Calculated properties

formula	symmetry	system	functional	remark	result
SnCu3S4	P-43m	-	DFT (r2SCAN)	-	3d-projected electron count per Cu site in the occupied bands 9.6; centroid of the occupied Cu 3d PDOS (E_F = 0) -2.12 eV; 5s-projected electron count per Sn site in the occupied bands 1.2; centroid of the occupied Sn 5s PDOS (E_F = 0) -8.74 eV; 5p-projected electron count per Sn site in the occupied bands 2.0; 3p-projected electron count per S site in the occupied bands 4.8
orthorhombic InBr (110)/cubic GaAs (110) stack	-	-	r²SCAN+rVV10	-	work of separation per unit area 0.503 J/m^2; d_min (film–substrate) 2.49 Å; interface dipole potential -1.00 eV
Cu2AgFrTe2	C2/m	-	r²SCAN+D3(BJ)-ATM	-	hole conductivity effective mass (directional harmonic mean) 0.484 m₀; highest Gamma-point phonon wavenumber of the calculated cell 285.4 cm⁻¹
SrP2O6 (strontium metaphosphate)	P2_1	(1 0 0) facet	r²SCAN+rVV10	-	surface ionisation energy 7.57 eV
In5TiZr4	P4/mmm	-	r²SCAN+SOC	-	DOS near E_F (about ±0.2 eV) 0.627 states/eV per atom
Zn2Pd2MgLa	P-3m1	-	DFT (r2SCAN)	-	abs(C_Q) for Mg 4.57 MHz; frequency of the uppermost Mg NQR line 1.37 MHz; electric field gradient (EFG) V_zz at palladium nuclei 6.84 ×10²¹ V/m²; (V_xx − V_yy)/V_zz at the Pd site 0.00; abs(C_Q) for Pd 109 MHz; frequency of the uppermost Pd NQR line 32.7 MHz
BiAlBa2Sb	Pmmn	-	r²SCAN+rVV10	-	electronic density of states at the Fermi level N(E_F) 0.30 per eV per atom
tetragonal YSi2 (001)/monoclinic ZrSe3 (001) contact	-	-	r²SCAN+rVV10 with HSE06 band edges	this method failed a lab check: a barrier's change between two metals on one substrate	n-type barrier height 0.16 eV; p-type barrier height 0.79 eV
Sr3Ge2O7	I4/mmm	temperature: 300	Boltzmann equation in r²SCAN	-	mean phonon thermal conductivity at room temperature calculated with the r2SCAN functional 7.79 W/(m K); minimum over directions of the lattice thermal conductivity κ_l at room temperature from r2SCAN Boltzmann transport 5.17 W/(m K); ratio of maximum to minimum directional lattice thermal conductivity at room temperature from the Boltzmann transport equation with the r2SCAN functional 1.76; mean relative phonon linewidth at room temperature (BTE, r2SCAN) 2.50 %; relative coherence contribution to the lattice thermal conductivity at room temperature (BTE, r2SCAN) 6.95 %
Bi2SrO4	C2/m	Cl substitutional on O, Wyckoff site 4i, x = 0.21, y = 0, z = 0.85	hybrid DFT (HSE06)	further charges may be stable	(+/-) transition level above the valence band 3.09 eV; (+/-) transition level below the conduction band 0.69 eV
Be4Te3Se	P-4m2	-	r²SCAN with HSE06 band edges	-	p-type doping limit above the VBM -0.72 eV; n-type doping limit (E_CBM − E_F) 0.57 eV
SnSb4Te7	P-3m1	-	r²SCAN+rVV10	-	average self-force constant of Sn 50 N/m; average self-force constant of Sb 62 N/m; average self-force constant of Te 64 N/m